First-principles data

r2SCAN+rVV10 predicts that Cs2S4SmY [P2/m, #10] has an electron density of states mass of 1.1 m_e, an effective density of conduction states at 300 K of 2.8e+19 per cm³, a distance to the next conduction band of 0.01 eV, a hole mass of 0.99 m_e, a hole density of states mass of 1.9 m_e and an effective density of valence states at 300 K of 6.7e+19 per cm³.

r2SCAN+rVV10 gives C4H6N4O3S2 [P-1, #2] an energy above hull of 236 meV/atom, a cohesive energy of 4.46 eV/atom and a density of 1.88 g/cm³.

r2SCAN gives Ge3O8Zn2 [P4332, #212] a highest polar longitudinal frequency of 778 cm-1.

r2SCAN+rVV10 gives a Nb3Au(111) [Pm-3n]/Bi2Te3(0001) [R-3m] stack a shortest distance across of 2.86 Å.

r2SCAN predicts that BaLaNO [Pca21, #29] has an energy of formation of -2.09 eV/atom.

r2SCAN gives AgPtZn4 [C2/m, #12] an interband ε2 (0.5 eV) of 84, an interband ε2 (0.75 eV) of 49, an interband ε2 (1 eV) of 37, an interband ε2 (1.25 eV) of 22, an interband ε2 (1.5 eV) of 16 and an interband ε2 (2 eV) of 15.

r2SCAN+SOC predicts that Ba2CuPt3Sn4 [P-4m2, #115] (pressure: 0.5 GPa) has a computed band gap of 0.00 eV.

r2SCAN predicts that Sr2GdRuO6 [P21/c] has a field gradient Vzz (Sr) of -4.45 ×10²¹ V/m², a field gradient's asymmetry (Sr) of 0.43, a quadrupole coupling size (Sr) of 32.8 MHz, a highest NQR line (Sr) of 5.38 MHz, a field gradient Vzz (Gd) of 2.17 ×10²¹ V/m² and a field gradient's asymmetry (Gd) of 0.50.

EAM (force field) gives Ti5MoCo4 [P4/mmm] (+1.5% biaxial strain in the (110) plane, other dimensions held) a lowest optical phonon at the zone centre (negative if imaginary) of 69.90 cm⁻¹.

r2SCAN predicts that the (201) surface of Cs2Na2B10O17 [C2/c] has a surface energy of 0.41 J/m2.

RPA+ on r2SCAN's orbitals gives As migration by the interstitial mechanism in ZnTe (zinc-blende, charge -1) (remark: this method missed its lab check) a migration barrier (in all three dimensions) of 0.40 eV.

r2SCAN predicts that the (010) surface of Ti6MoCo5 [Cmmm] (18.8 Å film) has a mean distance to the nearest neighbour of 2.514 Å, a distance between the film's outermost nuclei of 17.00 Å and a shortest distance between two atoms of 2.360 Å.

r2SCAN+U gives LiCuO [I4/mmm] a bulk modulus of 80 GPa.

r2SCAN predicts that B6Ta2V [P6/mmm, #191] has a site moments (V) of 1.11 μB.

r2SCAN+rVV10 predicts that CsPrTe3Zn [Cmcm, #63] has a mean Bader basin volume (Cs) of 39.6 Å³, a mean Bader basin volume (Pr) of 21.7 Å³, a mean Bader basin volume (Zn) of 17.1 Å³ and a mean Bader basin volume (Te) of 48.9 Å³.

HSE06+SOC predicts that holes in pyrite-type PdN2 [Pa-3] has a Seebeck coefficient at 600 K (doping 1e+18 per cm³) of 8 μV/K, a Seebeck coefficient at 600 K (doping 1e+19 per cm³) of 34 μV/K, a Seebeck coefficient at 600 K (doping 1e+20 per cm³) of 188 μV/K and a Seebeck coefficient at 600 K (doping 1e+21 per cm³) of 133 μV/K.